Calculated properties

Crystal & Space group & Method & Result \\
\hline
Ca4N2BrI & R-3m & optB88-vdW & conventional cell volume (hexagonal axes) 512.7 Å³; number of atoms in the cell 24; volume per atom 21.36 Å³ \\
Li2Mg3SnP4 & P-42m & DFT (r2SCAN) & unit cell volume 210.3 Å³; number of formula units Z 1; volume per atom 21.03 Å³ \\
GaAl3N4 & P3m1 & hybrid DFT (HSE06) & cell volume V 85.05 Å³; number of formula units Z 1 \\
ScCo2 & P6_3/mmc & DFT-PBEsol & volume of the unit cell 154.6 Å³; number of formula units Z 4 \\